DFT results

Crystal; Space group; System; Method; Remark; Result
SrZn2Si2; P21/m, no. 11; -; DFT (r2SCAN); -; "ħω_p (intraband, unscreened) 3.44 eV; lowest bare plasma energy over all polarisations 1.43 eV; first (lowest) plasmon energy 13.76 eV; total solar absorptance of an opaque surface 47 %; visible light transmittance of a 10 nm film 20 %; spectral width of the hyperbolic regime 0.01 eV"
Cs2SiP2; Ibam, no. 72; electrons; r2SCAN with spin–orbit coupling; -; "(PF/τ)_max (300 K) 23 ×10¹⁰ W/(m K² s); (PF/τ)_max (600 K) 47 ×10¹⁰ W/(m K² s); (PF/τ)_max (900 K) 63 ×10¹⁰ W/(m K² s)"
fcc Pt(110) grown on orthorhombic Bi2O2S(021); -; -; r2SCAN+rVV10; -; "shortest distance across the interface 2.05 angstrom; interface dipole 1.17 eV"
MgV2O2F6; P1, no. 1; -; r2SCAN+U; -; "∂Eg/∂p -35.0 meV/GPa; theoretical change in band gap per unit volumetric strain 1.27 eV; theoretical change in the smallest direct energy gap per unit volumetric strain 1.44 eV; volume scaling exponent of the magnetic moment 0.13; bulk modulus 36.2 GPa"
BaAl2SiS6; P1, no. 1; for T = 600 K; DFT (r2SCAN); -; "50% thermal conductivity accumulation frequency at 100 nm grain size 54 cm^-1; 90% thermal conductivity accumulation frequency at 100 nm grain size 348 cm^-1"
LiBaP; Cmcm, no. 63; -; PET-OMAD-S (machine-learned potential); -; "G_Hill 27.99 GPa; polycrystalline Young's modulus (Hill) 67.71 GPa; VRH Poisson's ratio 0.209; longitudinal wave velocity of the polycrystalline aggregate 4.412 km/s; isotropic aggregate VS 2.675 km/s; elastic Debye temperature θD 301.8 K"
ScMg2Ga6; P6/mmm, no. 191; -; DFT (r2SCAN); metallic, and in good metals electrons carry most of the heat; "K/μ 2.85; longitudinal acoustic velocity 4.39 km/s; transverse sound velocity 2.15 km/s; average speed of sound 2.41 km/s; Debye temperature 275 K; minimum lattice contribution to the thermal conductivity 0.71 W m-1 K-1"
Gd4BC2Br3; P21/m, no. 11; -; DFT (r2SCAN); -; magnetization M 2.86 μB per atom